We ran r2SCAN+rVV10 on glassy Sn₀.₈Si₀.₁₂Zn₀.₀₈Ox (remark: a learned potential made the glass) and found that its minimum thermal conductivity at 300 K (Cahill-Pohl model) is 0.96 W/mK, its Cahill–Pohl κ_min(T → ∞) is 1.1 W/mK, its P-wave velocity V_P is 5.15 km/s and its transverse sound velocity v_t is 2.70 km/s.
When glassy Te₀.₆₄Si₀.₂₁Sb₀.₁₅ is calculated with r2SCAN+rVV10 (remark: a learned potential made the glass; its conductivities tend to be high), the minimum thermal conductivity at 300 K (Cahill-Pohl model) is 0.23 W/mK, the Cahill–Pohl κ_min(T → ∞) is 0.24 W/mK, the P-wave velocity V_P is 2.19 km/s and the transverse sound velocity v_t is 1.20 km/s.
We ran r2SCAN+rVV10 on glassy Nb₀.₃₃Al₀.₂₉Ti₀.₂Ge₀.₁₈O₂.₀₂ (remark: a learned potential made the glass) and found that its minimum thermal conductivity at 300 K (Cahill-Pohl model) is 1.1 W/mK, its Cahill–Pohl κ_min(T → ∞) is 1.2 W/mK, its P-wave velocity V_P is 5.60 km/s and its transverse sound velocity v_t is 3.08 km/s.
We ran r2SCAN+rVV10 on glassy zinc indium tin oxide (In/(Zn+In+Sn) = 0.37, Sn/(Zn+In+Sn) = 0.08) (remark: a learned potential made the glass) and found that its minimum thermal conductivity at 300 K (Cahill-Pohl model) is 0.92 W/mK, its Cahill–Pohl κ_min(T → ∞) is 1.0 W/mK, its P-wave velocity V_P is 5.14 km/s and its transverse sound velocity v_t is 2.50 km/s.
We ran r2SCAN+rVV10 on glassy SnO₂-Sb₂O₅ (molar ratio 98:2) (remark: a learned potential made the glass) and found that its minimum thermal conductivity at 300 K (Cahill-Pohl model) is 0.99 W/mK, its Cahill–Pohl κ_min(T → ∞) is 1.1 W/mK, its P-wave velocity V_P is 5.35 km/s and its transverse sound velocity v_t is 2.74 km/s.
We ran r2SCAN+rVV10 on amorphous Si61Mg28Al11 oxide (remark: a learned potential made the glass) and found that its minimum thermal conductivity at 300 K (Cahill-Pohl model) is 1.2 W/mK, its Cahill–Pohl κ_min(T → ∞) is 1.4 W/mK, its P-wave velocity V_P is 6.32 km/s and its transverse sound velocity v_t is 3.64 km/s.
When glassy Te₀.₈₅Sn₀.₁₅ is calculated with r2SCAN+rVV10 (remark: a learned potential made the glass; its conductivities tend to be high), the minimum thermal conductivity at 300 K (Cahill-Pohl model) is 0.24 W/mK, the Cahill–Pohl κ_min(T → ∞) is 0.24 W/mK, the P-wave velocity V_P is 2.27 km/s and the transverse sound velocity v_t is 1.19 km/s.
When amorphous Si0.292C0.708:H (28 at.% H, 2.037 g/cc) is calculated with r2SCAN+rVV10 (remark: a learned potential made the glass; the alloy has partly unmixed), the minimum thermal conductivity at 300 K (Cahill-Pohl model) is 1.6 W/mK, the Cahill–Pohl κ_min(T → ∞) is 2.2 W/mK, the P-wave velocity V_P is 8.35 km/s and the transverse sound velocity v_t is 4.95 km/s.
When amorphous Y37Si33Al30 oxynitride with 15% N is calculated with r2SCAN+rVV10 (remark: a learned potential made the glass), the minimum thermal conductivity at 300 K (Cahill-Pohl model) is 1.1 W/mK, the Cahill–Pohl κ_min(T → ∞) is 1.4 W/mK, the P-wave velocity V_P is 6.36 km/s and the transverse sound velocity v_t is 3.41 km/s.
We ran r2SCAN+rVV10 on glassy Al₀.₆₈Hf₀.₁₉Si₀.₁₃O₁.₆₆ (remark: a learned potential made the glass) and found that its minimum thermal conductivity at 300 K (Cahill-Pohl model) is 1.2 W/mK, its Cahill–Pohl κ_min(T → ∞) is 1.4 W/mK, its P-wave velocity V_P is 6.17 km/s and its transverse sound velocity v_t is 3.42 km/s.
We ran r2SCAN+rVV10 on amorphous Zn56Ge30W14 oxide (remark: a learned potential made the glass) and found that its minimum thermal conductivity at 300 K (Cahill-Pohl model) is 0.81 W/mK, its Cahill–Pohl κ_min(T → ∞) is 0.88 W/mK, its P-wave velocity V_P is 4.19 km/s and its transverse sound velocity v_t is 2.26 km/s.
When glassy Se₀.₄₃Ge₀.₄As₀.₁₇ is calculated with r2SCAN+rVV10 (remark: a learned potential made the glass; its conductivities tend to be high), the minimum thermal conductivity at 300 K (Cahill-Pohl model) is 0.36 W/mK, the Cahill–Pohl κ_min(T → ∞) is 0.37 W/mK, the P-wave velocity V_P is 2.77 km/s and the transverse sound velocity v_t is 1.56 km/s.
When glassy Te₀.₆₆Ga₀.₂₈Se₀.₀₆ is calculated with r2SCAN+rVV10 (remark: a learned potential made the glass; its conductivities tend to be high), the minimum thermal conductivity at 300 K (Cahill-Pohl model) is 0.26 W/mK, the Cahill–Pohl κ_min(T → ∞) is 0.27 W/mK, the P-wave velocity V_P is 2.39 km/s and the transverse sound velocity v_t is 1.31 km/s.
When glassy indium tin zinc oxide (Sn/(In+Sn+Zn) = 0.31, Zn/(In+Sn+Zn) = 0.1) is calculated with r2SCAN+rVV10 (remark: a learned potential made the glass), the minimum thermal conductivity at 300 K (Cahill-Pohl model) is 0.89 W/mK, the Cahill–Pohl κ_min(T → ∞) is 0.99 W/mK, the P-wave velocity V_P is 4.99 km/s and the transverse sound velocity v_t is 2.47 km/s.
When glassy Li₂O-GeO₂ (molar ratio 5:95) is calculated with r2SCAN+rVV10 (remark: a learned potential made the glass; the cells have voids), the minimum thermal conductivity at 300 K (Cahill-Pohl model) is 0.71 W/mK, the Cahill–Pohl κ_min(T → ∞) is 0.75 W/mK, the P-wave velocity V_P is 3.77 km/s and the transverse sound velocity v_t is 2.29 km/s.
We ran r2SCAN+rVV10 on amorphous hafnium tantalum lanthanum oxide (Ta/(Hf+Ta+La) = 0.35, La/(Hf+Ta+La) = 0.25) (remark: a learned potential made the glass) and found that its minimum thermal conductivity at 300 K (Cahill-Pohl model) is 0.80 W/mK, its Cahill–Pohl κ_min(T → ∞) is 0.87 W/mK, its P-wave velocity V_P is 4.36 km/s and its transverse sound velocity v_t is 2.24 km/s.
We ran r2SCAN+rVV10 on glassy Nb₀.₅₇La₀.₄₃O₂.₀₇ (remark: a learned potential made the glass) and found that its minimum thermal conductivity at 300 K (Cahill-Pohl model) is 0.76 W/mK, its Cahill–Pohl κ_min(T → ∞) is 0.82 W/mK, its P-wave velocity V_P is 4.43 km/s and its transverse sound velocity v_t is 2.24 km/s.
We ran r2SCAN+rVV10 on glassy Se₀.₅₅As₀.₂₇Ge₀.₁₈ (remark: a learned potential made the glass; its conductivities tend to be high) and found that its minimum thermal conductivity at 300 K (Cahill-Pohl model) is 0.27 W/mK, its Cahill–Pohl κ_min(T → ∞) is 0.27 W/mK, its P-wave velocity V_P is 2.26 km/s and its transverse sound velocity v_t is 1.21 km/s.
When amorphous Ge14Te86 is calculated with r2SCAN+rVV10 (remark: a learned potential made the glass; its conductivities tend to be high), the minimum thermal conductivity at 300 K (Cahill-Pohl model) is 0.23 W/mK, the Cahill–Pohl κ_min(T → ∞) is 0.23 W/mK, the P-wave velocity V_P is 2.15 km/s and the transverse sound velocity v_t is 1.15 km/s.
When amorphous Ta42Hf39Al19 oxide is calculated with r2SCAN+rVV10 (remark: a learned potential made the glass), the minimum thermal conductivity at 300 K (Cahill-Pohl model) is 0.87 W/mK, the Cahill–Pohl κ_min(T → ∞) is 0.95 W/mK, the P-wave velocity V_P is 4.54 km/s and the transverse sound velocity v_t is 2.41 km/s.